compound  symmetry  system  theory  remark  result  expt.
Pt(001)/Mg2SiO4(100) (olivine type)  -  -  r²SCAN+rVV10  this method failed a lab check: a work of adhesion's change between two substrates  work of separation (WoS) 1.08 J/m²; work of adhesion Wad (at most 2γ_metal) 1.08 J/m²; wetting angle 125 °  -
monoclinic VTeS  P2/m, No. 10  no spin  DFT-LDA  doubtful: it includes the strain energy of another functional's geometry  energy difference E − EFM (reference initialized as FM) -83.57 meV per V atom  -
hexagonal InN(10-10)/monoclinic SrSiO3(11-1) heterojunction  -  -  r²SCAN+rVV10 with HSE06 band edges  -  VBO (InN − SrSiO3) 2.62 eV; CBO (InN − SrSiO3) -3.16 eV  -
monoclinic vanadium pentoxide  Cc, No. 9  -  r2SCAN meta-GGA  -  mean V Bader volume 7.2 Å³; mean O Bader volume 16.0 Å³  -
Hf2Ni2Ir2ZnAl  P-4m2  -  r2SCAN meta-GGA  -  ρλ product along the least favorable axis 11.6 ×10⁻¹⁶ Ω m²  -
monoclinic Mg3Zr2TiN6  C2/m, No. 12  -  r²SCAN + spin-orbit coupling  The undoped crystal's own electrons and holes change the coefficient by 10 μV/K or more up to 10¹⁸ per cm³ at 900 K, and the second set's often at heavier doping and lower temperature too. Those values hang on the gap, and on giving electrons and holes the same relaxation time. r2SCAN usually makes a gap too narrow. HSE06 gives these bands a gap of 1.72 eV  thermopower S (undoped, T = 600 K) -304 uV/K; thermopower S (undoped, T = 900 K) -213 uV/K  -
MoSSe  Pmmn  sheet, 4 layers  rVV10  -  energy of cleavage 0.48 J/m²  -
ZrTa6C3S6  C2/m  -  HSE06 hybrid DFT  -  theoretical band-gap energy 0.00 eV  -
La3ThNb8Al16  I4/mmm  -  r2SCAN meta-GGA  -  bulk elastic modulus 109 GPa  -
rhombohedral AlMo3O6  R-3, No. 148  -  r2SCAN meta-GGA  the magnetic order is undecided  largest atom-resolved magnetic moment 0.11 μB; Js 0.00 T; FM stabilisation energy against the most favourable competing order 0.0 meV per magnetic atom  -
YZr2N3  P-3m1  spin-orbit: if heavy  r²SCAN with the coupling to phonons  -  γ (r2SCAN, with SOC correction if any) 6.08 mJ/(mol K²)  -
hexagonal YZrNi8B2  P6/mmm, No. 191  -  r2SCAN meta-GGA  -  ⟨q_Bader⟩(Y) 1.70 e; ⟨q_Bader⟩(Zr) 1.75 e; ⟨q_Bader⟩(Ni) -0.35 e; ⟨q_Bader⟩(B) -0.31 e  -
cubic MgNi2Sn(1 0 0) slab  Fm-3m, No. 225  MgSn-terminated, with 2 Ni beneath  r2SCAN meta-GGA  -  E_vac − EF 3.84 eV  -
TlInP2Se6  P-1  on the r2SCAN+rVV10 structure  PBE0  it relaxed far from the starting structure  theoretical smallest direct gap 3.02 eV  -
herbertsmithite (Cu3Zn(OH)6Cl2)  -  -  r²SCAN+U  -  Curie-Weiss temperature θCW -102 K  Curie-Weiss temperature -300 K (herbertsmithite)
rhombohedral CrTi3Te6  R-3, No. 148  -  r²SCAN, from the optical spectrum  -  Drude plasma frequency 1.43 eV  -
PdF3  P321  -  r2SCAN meta-GGA  -  4d-projected local density of states at the Fermi level per eV per palladium atom 0.57; 2p-projected local density of states at the Fermi level per eV per fluorine atom 0.10  -
glassy germanium-arsenic-selenium (20 at.% Ge, 10 at.% As and 70 at.% Se)  -  -  HSE06 hybrid DFT  a learned potential made the glass  theoretical E_gap (excl. tail states) 2.337 eV  -
2H-cuprous ferrite  -  -  r²SCAN+U  -  bulk/shear modulus ratio 3.06; longitudinal wave velocity 6.48 km/s; speed of sound (transverse waves) 3.09 km/s; average sound velocity 3.48 km/s; θD 460 K; minimum lattice thermal conductivity κ_min 1.4 W/(m K)  -
tetragonal Cs2TaOCl5  I4mm, No. 107  -  MACE-MPA-0 (machine-learned potential)  without LO-TO splitting  highest Γ-point phonon frequency 889 cm⁻¹  -
alphaII-vanadyl phosphate  -  at 300 K  r²SCAN+rVV10  -  phononic part of the thermal conductivity 10 W/(m K); isotope-pure lattice thermal conductivity (LTC) 10 W/(m K); lattice thermal conductivity κL for 100 nm grains 6.8 W/(m K); phonon thermal diffusivity Dph 4.2 mm²/s; CV per unit volume 2.43 MJ/(m³ K); anharmonic phonon line width in % of frequency (heat-capacity-weighted average) 1.4  -
stannite Cu2CdSnSe4  I-42m  +4.5% uniaxial strain along [001], other dimensions held  DFT (PBEsol)  -  lowest Γ-point phonon frequency excluding acoustic modes (imaginary reported as negative) 52.56 cm⁻¹  -
Ni2F5  C2/m  -  r²SCAN+U  -  Ni 3d PDOS per atom integrated over occupied states 8.0; occupied Ni 3d band centre relative to EF -2.98 eV; F 2p PDOS per atom integrated over occupied states 5.7; occupied F 2p band centre relative to EF -3.22 eV  -
YSc4O  Cmcm  -  r2SCAN meta-GGA  -  resistivity ρa at T = 300 K 150 micro-ohm cm; ρb(300 K) 150 micro-ohm cm; c-axis resistivity at 300 K 75 micro-ohm cm  -